Task: estimate the SevenNet-0 (machine-learned potential) result for monoclinic Fe2Ir (space group C2/m) (remark: doubtful: it relaxed to a cell whose proportions differ from the given one's by over 8%).
Answer: unit cell volume 141.9 Å³ and number of formula units Z 4

Task: estimate the DFT (r2SCAN) result for monoclinic SrCaSe4 (space group P2/c).
Answer: unit cell volume 344.6 Å³ and number of formula units Z 2